DFT results

| Formula | Symmetry | Case | Method | Remark | Result |
|---|---|---|---|---|---|
| Sr4HfTi3O12 | Cmmm | electrons | HSE06 + spin-orbit coupling | - | Seebeck coefficient at 300 K (doping 1e+18 per cm³) -524 μV/K; Seebeck coefficient at 300 K (doping 1e+19 per cm³) -325 μV/K; Seebeck coefficient at 300 K (doping 1e+20 per cm³) -131 μV/K; Seebeck coefficient at 300 K (doping 1e+21 per cm³) -40 μV/K |
| Ni1 O6 Ti1 Y2 | #14 | - | r²SCAN+U | - | mean on site force constant (Y) 219 N/m; mean on site force constant (Ni) 201 N/m; mean on site force constant (Ti) 357 N/m; mean on site force constant (O) 190 N/m |
| Al1 Ca3 Mg2 | #10 | neutral vacancy on the Mg sublattice (next to 8 Ca and 6 Mg), 48-atom cell | r²SCAN+D3(BJ)-ATM | - | density of states within about 0.4 eV of the Fermi level 0.654 states/eV per atom |
| Nb1 O4 Sc1 | #30 | Sc-on-Nb antisite | r²SCAN with HSE06 band edges | further charges may be stable | unpaired electrons (charge +1) 1; unpaired electrons (charge -1) 1; unpaired electrons (charge -2) 0.00 |
| amorphous Hf0.7Ge0.3O2 on GaN | - | - | r²SCAN with hybrid band edges | a learned potential made the glass; this method failed a lab check: barrier for electrons | electron barrier 1.861 eV |
| Au2 Ca2 Ga3 Mg1 | #8 | - | r2SCAN | - | elastic constant (C46) 1.6 GPa |
| Al1 Co1 Ge1 | #129 | - | HSE06 | - | density of states within about 0.2 eV of the Fermi level 0.250 states/eV per atom; spin polarisation near the Fermi level 3.37 %; shear modulus (Hill average) 79.07 GPa; Young's modulus (Hill average) 197.0 GPa; elastic constant C11 235.7 GPa; elastic constant C12 40.72 GPa |
| Ba1 Br6 Cs1 K1 Mn1 | #156 | - | MACE-MPA-0 (machine-learned potential) | doubtful: the cell and its end members may not have kept one structure | energy of mixing from Cs2BaMnBr6 and K2BaMnBr6 in the P-3m1 structure 1.126 meV/atom |